First-principles data

With r²SCAN, we obtain for W2MoN3 in P-6m2 a conventional cell volume of 61.09 Å³, a number of formula units Z of 1 and a volume per atom of 10.18 Å³.
Calculations on SbAlPAs in Cm with PBEsol yield a conventional cell volume of 375.7 Å³ and a number of atoms in the cell of 16.
With r2SCAN+rVV10, we obtain for potassium tetrathiovanadate(V) in Pnma a conventional cell volume of 859.5 Å³, a number of formula units Z of 4 and a volume per atom of 26.86 Å³.
Calculations on Ba3NbO6 in P1 with r²SCAN yield a conventional cell volume of 175.0 Å³ and a number of formula units Z of 1.
Calculations on ZrGeSb in Pnma with PBEsol yield a conventional cell volume (Z = 4) of 248.8 Å³ and a volume per atom of 20.73 Å³.
With PET-MAD-S 1.6+D3(BJ) (machine-learned potential), we obtain for wurtzite HgS in P63mc a conventional cell volume (4 atoms) of 102.9 Å³ and a volume per atom of 25.72 Å³.
With r²SCAN, we obtain for Cd4TeSeS2 in Cm a conventional cell volume of 457.2 Å³ and a number of formula units Z of 2.
Calculations on ScZnGa2 in P4/mmm with r²SCAN yield a conventional cell volume (Z = 1) of 65.96 Å³.
With r²SCAN, we obtain for NiPd3 in Pm-3m (remark: doubtful) a conventional cell volume (4 atoms) of 56.23 Å³.
Calculations on monoclinic HfO2 in P21/c with r²SCAN yield a conventional cell volume of 138.5 Å³ and a number of formula units Z of 4.
Calculations on Sn4Si2TeSe in P-6m2 with PBEsol yield a conventional cell volume of 195.3 Å³ and a number of formula units Z of 1.
Calculations on NaLi2Sb in R3m with r²SCAN yield a conventional cell volume (hexagonal axes, 12 atoms) of 300.1 Å³.